Calculated properties

the AgTaF6(001)/hexagonal GaN(10-10) heterojunction was studied in r²SCAN+rVV10 with HSE06 band edges, where its valence band step from the substrate to the film equals -2.48 eV and its conduction band step from the substrate to the film equals -0.476 eV.

LaCr2C2 in Fddd was studied in DFT (r2SCAN), where its mean Bader atomic volume of lanthanum equals 19.7 Å³, its mean Bader atomic volume of chromium equals 10.1 Å³ and its mean Bader atomic volume of carbon equals 13.3 Å³.

Within r²SCAN+U, CuNi9O10 in P-1 is found to have a hole mass m_h at 3° off the b-axis of 3.5 m_0, a valence-band hole effective mass at an angle of 19° to the reciprocal axis c* of 25 m_0 and a hole effective mass at 22° from the a axis of 36 m_0.

Sc4ZrPd5 in P4/mmm was studied in DFT (r2SCAN), where its inverse volume compressibility equals 125 GPa.

YRu4Pb6 in I-42m was studied in PET-OMat-S (machine-learned potential), where its arithmetic mean of the Voigt and Reuss shear moduli equals 44.52 GPa, its Hill-averaged Young's modulus equals 116.4 GPa, its c11 equals 173.4 GPa, its c12 equals 54.33 GPa, its c13 equals 74.15 GPa and its c33 equals 156.1 GPa.

Within r²SCAN+rVV10, Tl2CaThTe4 in P2/m is found to have an electron effective mass along [010] of 0.43 m_0, an electron effective mass at 11° from [101] of 2.9 m_0 and an electron effective mass at 5° from [10−1] of 9.4 m_0.

U2SeS3 in R-3m was studied in r²SCAN+rVV10, where its E_hull equals 122 meV atom⁻¹, its crystal binding energy relative to isolated atoms equals 5.63 eV atom⁻¹, its ρ_calc equals 6.54 g cm⁻³ and its energy of formation including the spin-orbit interaction equals -1.641 eV atom⁻¹.

Within DFT (r2SCAN), Li3Pd2Ga in I4_1/amd is found to have a modulus of elasticity in shear of 21 GPa and a Young's modulus of 57 GPa.

Within r²SCAN+rVV10, NaSrI3 in P-6 is found to have a Sr quadrupolar coupling magnitude of 25.7 MHz, a highest-frequency Sr NQR line of 4.29 MHz, an I-site V_zz of -9.60 ×10²¹ V/m², an electric field gradient asymmetry η at the iodine nucleus of 0.00, an I quadrupolar coupling magnitude of 160 MHz and a highest-frequency I NQR line of 47.9 MHz.

Within r²SCAN+rVV10, non-crystalline Ta0.42Hf0.39Al0.19O2.115 (remark: a learned potential made the glass) is found to have a Cahill-Pohl lower limit to the thermal conductivity at 300 K of 0.87 W/m-K, a high-T Cahill-Watson-Pohl minimum thermal conductivity of 0.95 W/m-K, a v_L of 4.54 km s⁻¹ and a transverse elastic wave velocity of 2.41 km s⁻¹.

Zn2TeO5 in C2/c was studied in DFT (r2SCAN), where its formation enthalpy equals -1.4 eV atom⁻¹.

Within hybrid DFT (HSE06), a complex of a substitutional Mg dopant and a substitutional Ge dopant (MgC–GeC) in carbon in Fd-3m is found to have a binding energy of the complex (isolated defects minus complex) for (Ge_C-Mg_C)• formed from Ge_C× + Mg_C• of 1.92 eV, a binding energy of the complex (isolated defects minus complex) for (Ge_C-Mg_C)× formed from Ge_C× + Mg_C× of 2.76 eV, a binding energy of the complex (isolated defects minus complex) for (Ge_C-Mg_C)′ formed from Ge_C× + Mg_C′ of 0.33 eV and a binding energy of the complex (isolated defects minus complex) for (Ge_C-Mg_C)′′ formed from Ge_C× + Mg_C′′ of -1.63 eV.

Within PBEsol+U, Cu2MgMn3O8 in P4_332 is found to have an ion-clamped dielectric constant of 8.47, an ε_ionic of 5.14, a refraction index of 2.91, a birefringence δ of 0.000, a below-gap reflectance of 0.239 and an electronic polarizability α_e of 24.5 Å³ per formula unit.

Within r²SCAN+U+rVV10, LiTl2VCl5 in Cmc2_1 is found to have a N_v at 300 K of 1.5e+20 cm⁻³, a VB1–VB2 splitting in the spin channel of the VBM of 0.00 eV and a magnitude of the VBM offset between spin channels of 1.05 eV.

Within DFT (r2SCAN), Ba2YMgSb3 in P6_3/mmc is found to have a formation enthalpy of -1.1 eV atom⁻¹.

Ba3Pd2As2 in Immm was studied in r²SCAN+rVV10, where its incompressibility equals 46 GPa.